Calculated properties

ordered Ga0.5Al0.5As0.5P0.5 [#160], p-type conduction; r2SCAN with spin–orbit coupling; highest power factor over relaxation time (with a coefficient of at least 100 microvolt per K, 300 K) 9.8 ×10¹⁰ W/(m K² s); highest power factor over relaxation time (with a coefficient of at least 100 microvolt per K, 600 K) 39 ×10¹⁰ W/(m K² s)